Calculated properties

Formula & Symmetry & Method & Result \\
\hline
rhombohedral lanthanum scandium oxide La3ScO6 & R3 & GGA-PBE & unit cell volume (hexagonal axes, 30 atoms) 483.0 Å³ \\
monoclinic tantalum vanadium oxide TaVO5 & Pm & GGA-PBEsol & unit cell volume 86.22 Å³; number of atoms in the cell 7 \\
tetragonal MnRh2Ga intermetallic & I4/mmm & GGA-PBEsol & unit cell volume (8 atoms) 106.4 Å³ \\
rhombohedral SrNiCu2 intermetallic & R-3m & GGA-PBEsol & unit cell volume (hexagonal axes) 223.0 Å³; number of atoms in the cell 12; volume per atom 18.58 Å³ \\